Computed values

Q: What does r²SCAN give for Hf₃TiC₄ in R-3m, no. 166?
A: The net magnetic moment is 0.00 μB/formula unit.

Task: estimate the PBE result for CaMn₂Te₃ in P-3m1, no. 164 (remark: not the ground state).
Answer: magnetic moment per formula unit 9.71 μB

Task: estimate the r²SCAN+rVV10 result for Zr₄Co₃Ni₂Al₃ in Amm2, no. 38.
Answer: total magnetic moment per formula unit 0.00 μB

Q: What does HSE06 give for potassium pentafluoromanganate(III) in P4/mmm, no. 123 (remark: not the ground state)?
A: The magnetic moment per formula unit is 4.0 μB.

Task: estimate the r²SCAN+rVV10 result for LiGe₃AsTe₅ in Cm, no. 8.
Answer: net magnetic moment 0.00 μB per formula unit

Task: estimate the r²SCAN result for Se8S in P1.
Answer: net magnetic moment 0.00 μB per formula unit

Q: What does HSE06 give for lanthanum cobaltite in Imma, no. 74?
A: The net moment per formula unit is 0.00 μB.

Task: estimate the PBEsol+SOC result for Mn2Ir4GaAl in P4/mmm (remark: another spin order may be lower).
Answer: magnetic moment per formula unit 7.98 μB

Q: What does r²SCAN give for Cs₃Lu₃HfO₈ in P6₃/m, no. 176?
A: The net magnetic moment is 0.00 μB/formula unit.

Task: estimate the r²SCAN result for Na₃TlLa₃YSe₈ in R-3m, no. 166.
Answer: total magnetic moment 0.00 μB per formula unit

Task: estimate the PBEsol result for CoIr₄Fe₃ in I4/mmm, no. 139 (remark: doubtful; another spin order may be lower).
Answer: magnetic moment 6.21 μB/formula unit

Task: estimate the r²SCAN result for LaAuSc₂Te₆ in Cmc2₁, no. 36.
Answer: total spin moment per formula unit 0.00 μB

Q: What does r²SCAN give for YIr₃B₂ in P6/mmm, no. 191?
A: The total magnetic moment per formula unit is 0.00 μB.

Task: estimate the r²SCAN result for CaBi₂ThO₆ in P-1, no. 2.
Answer: total spin moment per formula unit 0.00 μB

Q: What does LDA give for Mn₅Si in Cmmm, no. 65?
A: The net magnetic moment is 3.02 μB per formula unit.

Task: estimate the PBE result for CoCu₄ in C2/m, no. 12 (remark: another spin order may be lower).
Answer: net moment 1.37 μB/formula unit

Q: What does r²SCAN give for HfSn₃ in Cmmm, no. 65?
A: The magnetic moment is 0.00 μB per formula unit.

Q: What does r²SCAN give for Zr₃BeN in Cmcm, no. 63?
A: The magnetic moment is 0.00 μB/formula unit.

Q: What does r²SCAN give for kesterite-type Cu₂ZnSiTe₄?
A: The magnetic moment per formula unit is 0.00 μB.

Task: estimate the r²SCAN result for Mn₃CuZn in I4mm, no. 107.
Answer: net magnetisation per formula unit 3.57 Bohr magnetons

Task: estimate the r²SCAN+U result for Zn₂FeO₃ in I-4m2, no. 119.
Answer: net moment 0.00 μB/formula unit

Q: What does PBEsol give for Nb4VN6 in P-6c2?
A: The magnetic moment is 0.94 μB/formula unit.

Q: What does r²SCAN give for Sn₃GeMo₄O₁₆ in Pm, no. 6?
A: The magnetic moment is 0.00 μB per formula unit.

Task: estimate the PBEsol+SOC result for Sr₂CoGa₂O₆ in C2/m, no. 12 (remark: another spin order may be lower).
Answer: net moment 3.00 μB/formula unit

Q: What does HSE06 give for GaNbO4 in C2/m?
A: The net magnetic moment is 0.00 μB per formula unit.

Task: estimate the r²SCAN result for Ba₄HgAl₆O₁₄ in I-42m, no. 121.
Answer: net magnetic moment 0.00 μB per formula unit

Q: What does r²SCAN+rVV10 give for La₄CoBi₂ in I4/mmm, no. 139?
A: The magnetic moment is 0.00 μB per formula unit.

Task: estimate the PBE result for manganese gallium nitride in Pm-3m, no. 221.
Answer: net magnetic moment 2.98 μB per formula unit

Task: estimate the r²SCAN result for Nb₁₄S₅ in Pnma, no. 62.
Answer: net moment 0.00 μB/formula unit

Q: What does PBEsol+SOC give for Cr₂MoAu₁₂ in I4/m, no. 87 (remark: another spin order may be lower)?
A: The magnetic moment is 7.79 μB/formula unit.

Task: estimate the r²SCAN result for ScCo₃B₂ in P6/mmm, no. 191.
Answer: magnetic moment 0.00 μB per formula unit

Task: estimate the PBEsol result for FeCuNi₅ in Imm2, no. 44 (remark: another spin order may be lower).
Answer: total spin moment 5.50 μB per formula unit